First-principles data

At the r2SCAN+rVV10 level, Rb$_2$CuBr$_2$Cl$_2$(110) (Cmce, no. 64) (terminated by a half layer of Cl over a half layer of Br, a half layer of Rb, a half layer of Cu, a half layer of Rb, a half layer of Br, a half layer of Cl and Cl, from the bulk band edges) shows an E$_{vac}$ − E$_{CBM}$ of 5.38 eV. At the hybrid DFT (HSE06) level, zinc-blende MgS(210) (terminated by a half layer of Mg over S, from the bulk band edges) shows an E$_{vac}$ − E$_{CBM}$ of 2.58 eV. At the hybrid DFT (HSE06) level, Rb$_2$HfF$_6$(01$\bar{1}$1) (P$\bar{3}$m1, no. 164) (terminated by 2 F over F, from the bulk band edges) shows an E$_{vac}$ − E$_{CBM}$ of 0.93 eV. According to hybrid DFT (HSE06), the (101) surface of CuInTeS (I212121) (ending in Cu over Te, from the bulk band edges) has an E$_{vac}$ − E$_{CBM}$ of 4.45 eV. According to r2SCAN+rVV10, Te$_2$SO$_7$(100) (Pmn2$_1$, no. 31) (terminated by O over Te, from the bulk band edges) has an E$_{vac}$ − E$_{CBM}$ of 3.05 eV. According to r2SCAN+rVV10, In$_8$As$_7$P(100) (F$\bar{4}$3m, no. 216) (terminated by a half layer of In over 4 As, from the bulk band edges) has an E$_{vac}$ − E$_{CBM}$ of 4.53 eV. At the hybrid DFT (HSE06) level, the (001) surface of Th2O(PO4)2 (Cmce) (ending in O over P, from the bulk band edges) shows an E$_{vac}$ − E$_{CBM}$ of 3.02 eV. According to DFT (r2SCAN), the (101) surface of PtS (P42/mmc) (ending in S over 2 Pt, from the bulk band edges) has an E$_{vac}$ − E$_{CBM}$ of 5.02 eV. At the hybrid DFT (HSE06) level, GeSiC(110) (I4$_1$md, no. 109) (d$_{slab}$ = 4.7 Å) shows an E$_{vac}$ − E$_{CBM}$ of 2.90 eV. According to DFT (r2SCAN), Gd$_2$ZrO$_5$(100) (Cmcm, no. 63) (terminated by Gd$_2$ZrO$_5$ over Gd$_2$ZrO$_5$, from the bulk band edges) has an E$_{vac}$ − E$_{CBM}$ of 1.26 eV. According to hybrid DFT (HSE06), Bi$_3$PS$_3$(100) (P2$_1$/m, no. 11) (terminated by S over Bi, from the bulk band edges) has an E$_{vac}$ − E$_{CBM}$ of 4.53 eV. According to hybrid DFT (HSE06), CuAu-I-type Ga$_2$SbAs(001) (terminated by a half layer of Ga over Sb, from the bulk band edges) has an E$_{vac}$ − E$_{CBM}$ of 3.91 eV. At the r2SCAN+rVV10 level, AsSe$_2$(31$\bar{2}$) (C2/m, no. 12) (terminated by Se over Se and Se, from the bulk band edges) shows an E$_{vac}$ − E$_{CBM}$ of 4.23 eV. According to r2SCAN+D3(BJ), an ultrathin sheet of BaBi$_2$O$_4$ (C2/m, no. 12) (number of layers: 2) has an E$_{vac}$ − E$_{CBM}$ of 1.69 eV. According to hybrid DFT (HSE06), Ca$_2$Ta$_2$O$_7$(021) (C2/m, no. 12) (terminated by O over O, from the bulk band edges) has an E$_{vac}$ − E$_{CBM}$ of 2.50 eV. At the DFT (r2SCAN) level, Be$_4$Te$_3$Se(001) (P$\bar{4}$m2, no. 115) (terminated by a half layer of Be over Te, Be, Te, Be and Se, from the bulk band edges) shows an E$_{vac}$ − E$_{CBM}$ of 2.92 eV.